{"compound": "ZnGaVO4", "space_group": "#12", "method": "r2SCAN+U", "highest phonon frequency [cm-1]": 695, "mean phonon frequency [cm-1]": 368, "Debye temperature of the mean phonon frequency [K]": 707, "widest phonon gap [cm-1]": 0, "zero point energy [meV/atom]": 68.5, "isochoric specific heat at 298 K [J/(g K)]": 0.528}
{"compound": "ZnInVF6", "space_group": "#5", "method": "r2SCAN+U", "highest phonon frequency [cm-1]": 569, "highest longitudinal phonon frequency at gamma [cm-1]": 566, "mean phonon frequency [cm-1]": 238, "Debye temperature of the mean phonon frequency [K]": 457, "widest phonon gap [cm-1]": 36, "zero point energy [meV/atom]": 44.3}